DFT results

- orthorhombic copper(II) oxide (CuO) [#66]: r2SCAN+U energy gain of the most stable altermagnetic configuration over the lowest non-altermagnetic one 6.3 meV per magnetic atom